1. amorphous Zn33Ga30In23Al14 oxide: r2SCAN+rVV10 (remark: a learned potential made the glass) harmonic heat capacity (100 K) 0.208 J/(g K), harmonic heat capacity (150 K) 0.301 J/(g K), harmonic heat capacity (200 K) 0.374 J/(g K), harmonic heat capacity (250 K) 0.429 J/(g K), harmonic heat capacity (300 K) 0.470 J/(g K), harmonic heat capacity (400 K) 0.523 J/(g K)